Calculated properties

compound & symmetry & theory & result \\
\hline
rhombohedral SrGe(BO3)2 & No. 148 & r2SCAN & elastic constant (C11) 313 GPa; elastic constant (C12) 89.1 GPa; elastic constant (C13) 84.3 GPa; elastic constant (C33) 140 GPa; elastic constant (C44) 44.5 GPa; elastic constant (C14) 17.1 GPa \\
monoclinic C12H14N2 & No. 4 & r2SCAN+rVV10 & elastic constant (C46) -0.2 GPa \\
monoclinic YMg3Ir & No. 11 & r2SCAN & elastic constant (C11) 112 GPa; elastic constant (C12) 34.5 GPa; elastic constant (C13) 34.0 GPa; elastic constant (C22) 112 GPa; elastic constant (C23) 26.0 GPa; elastic constant (C33) 110 GPa \\
BaTa3Se6 & P63/mcm & r2SCAN+rVV10 & elastic constant (C11) 134 GPa; elastic constant (C12) 36.8 GPa; elastic constant (C13) 25.6 GPa; elastic constant (C33) 95.7 GPa; elastic constant (C44) 20.4 GPa \\
triclinic C16H30N4O2S2 & No. 2 & r2SCAN+rVV10 & elastic constant (C11) 28.9 GPa; elastic constant (C12) 12.2 GPa; elastic constant (C13) 9.1 GPa; elastic constant (C22) 23.9 GPa; elastic constant (C23) 6.4 GPa; elastic constant (C33) 19.9 GPa \\
monoclinic BiHgN & No. 12 & r2SCAN+rVV10 & elastic constant (C46) -2.4 GPa \\
rhombohedral InAsF6 & No. 148 & r2SCAN & elastic constant (C11) 33.6 GPa; elastic constant (C12) 12.8 GPa; elastic constant (C13) 12.0 GPa; elastic constant (C33) 35.2 GPa; elastic constant (C44) 3.9 GPa; elastic constant (C14) 1.8 GPa \\
Ag4Ni3Sb2O10 & C2/m & r2SCAN+U & elastic constant (C44) 5.2 GPa; elastic constant (C55) 8.5 GPa; elastic constant (C66) 66.2 GPa; elastic constant (C15) 1.3 GPa; elastic constant (C25) 0.0 GPa; elastic constant (C35) 4.3 GPa \\
Ca2Au2Zn3 & C2/m & r2SCAN & elastic constant (C11) 94.2 GPa; elastic constant (C12) 55.7 GPa; elastic constant (C13) 32.3 GPa; elastic constant (C22) 109 GPa; elastic constant (C23) 74.1 GPa; elastic constant (C33) 91.9 GPa \\
cubic SrMn3Cr4O12 & No. 204 & r2SCAN+U & elastic constant (C11) 356 GPa; elastic constant (C12) 147 GPa; elastic constant (C44) 103 GPa \\
hexagonal Y6ZnSn2 & No. 189 & r2SCAN & elastic constant (C11) 112 GPa; elastic constant (C12) 32.4 GPa; elastic constant (C13) 42.8 GPa; elastic constant (C33) 79.2 GPa; elastic constant (C44) 45.7 GPa \\
orthorhombic TlBr2 & No. 52 & r2SCAN+rVV10 & elastic constant (C11) 26.9 GPa; elastic constant (C12) 12.0 GPa; elastic constant (C13) 13.6 GPa; elastic constant (C22) 20.7 GPa; elastic constant (C23) 10.6 GPa; elastic constant (C33) 26.4 GPa \\
cubic Ca3InO & No. 221 & r2SCAN & elastic constant (C11) 73.1 GPa; elastic constant (C12) 44.8 GPa; elastic constant (C44) 50.4 GPa \\
RhBi2 & C2/m & r2SCAN+rVV10 & elastic constant (C46) -9.1 GPa \\
monoclinic NiV3(PO4)4 & No. 6 & r2SCAN+U & elastic constant (C44) 63.3 GPa; elastic constant (C55) 47.0 GPa; elastic constant (C66) 40.7 GPa; elastic constant (C15) -2.3 GPa; elastic constant (C25) -1.9 GPa; elastic constant (C35) 2.1 GPa \\
tetragonal germanium ditelluride (GeTe2) & No. 122 & r2SCAN+rVV10 & elastic constant (C11) 32.6 GPa; elastic constant (C12) 0.6 GPa; elastic constant (C13) 22.0 GPa; elastic constant (C33) 33.8 GPa; elastic constant (C44) 22.7 GPa; elastic constant (C66) 9.4 GPa \\